First-principles data

[r2SCAN meta-GGA] Fe4NiP in Cmmm: total magnetic moment = 10.87 μB per formula unit
[vdW-DF3-opt2] rocksalt PYb: magnetic moment = 0.00 μB per formula unit
[r2SCAN meta-GGA] Fe8N in I4/mmm: magnetic moment = 21.09 μB/formula unit
[r2SCAN meta-GGA] NiTe4V2 in C2/m: net moment per formula unit = 0.00 μB
[r2SCAN meta-GGA] Sm3Ir3O11 in Pn-3 (remark: 4f moments left out; the magnetic order is undecided): magnetic moment = 0.00 μB per formula unit
[DFT-LDA] PtS2Se2V in P-3m1 (remark: another spin order may be lower): magnetic moment = 0.83 μB per formula unit
[r2SCAN+rVV10] HgRb6Se4 in P63mc: net moment per formula unit = 0.00 μB
[r2SCAN+rVV10] AsFSe in Pmn21: net magnetisation per formula unit = 0.00 μB
[r2SCAN+rVV10] SeSiZr in I4/mmm: total spin moment per formula unit = 0.00 μB
[HSE06 hybrid DFT] SrTa2O6 in C2/m: total magnetic moment per formula unit = 0.00 μB
[HSE06 hybrid DFT] FePbSn in Ima2 (remark: another spin order may be lower): magnetic moment per formula unit = 2.67 μB
[r2SCAN meta-GGA] Ni2PSi in Pbca: magnetic moment = 0.00 μB per formula unit
[r2SCAN+U+rVV10] Br6Cu2V in C2/c: magnetic moment per formula unit = 1.00 μB
[r2SCAN meta-GGA] Ba3InSr in C2/m: net magnetic moment = 0.00 μB/formula unit
[DFT (PBEsol)] AgAl2Co in P3m1 (remark: another spin order may be lower): total magnetic moment per formula unit = 1.17 μB
[PBE+U] La2MnVO6 in P21/c: magnetic moment per formula unit = 6.0 μB
[r2SCAN+U+rVV10] Ca6MnNaO32W8 in P1 (remark: the magnetic order is undecided): magnetic moment = 4.00 μB/formula unit
[DFT (PBEsol)] CoTi4Zr in P4/mmm: net magnetic moment = 0.00 μB per formula unit
[r2SCAN meta-GGA] N3Ti2Zr2 in Cmmm: magnetic moment per formula unit = 0.00 μB
[r2SCAN meta-GGA] AlMg2N4Sb in Pmn21: magnetic moment per formula unit = 0.00 μB
[WC] Heusler Co2SiV: net magnetic moment = 2.73 μB/formula unit
[r2SCAN+rVV10] fluorite-type PtSn2: magnetic moment per formula unit = 0.00 μB
[r2SCAN meta-GGA] LaCoNiAs2 in P4/nmm: net magnetisation per formula unit = 1.0 μB
[r2SCAN meta-GGA] MoN4Zn4 in P1: net magnetic moment = 0.00 μB/formula unit
[r2SCAN+rVV10] KO6Ti2V in Cmcm: net moment per formula unit = 0.00 μB
[DFT (PBE)] RhCo in P-6m2: magnetic moment = 2.55 μB per formula unit
[r2SCAN meta-GGA] OSc3 in R-3m (remark: the magnetic order is undecided): total spin moment = 0.35 μB/formula unit
[vdW-DF-C09] CrCu2Pd in Fm-3m (remark: not the ground state): net moment per formula unit = 3.99 μB
[r2SCAN meta-GGA] Ca2CuO8Rh3 in Cm: total spin moment = 0.00 μB/formula unit
[r2SCAN meta-GGA] AlFe2LaO6 in Imm2 (remark: another spin order may be lower): net magnetic moment = 10.0 μB per formula unit
[DFT (PBE)] B12U in Fm-3m: magnetic moment = 0.00 μB per formula unit
[revPBE] Fe2IP in P-6m2 (remark: another spin order may be lower): net moment = 4.35 μB/formula unit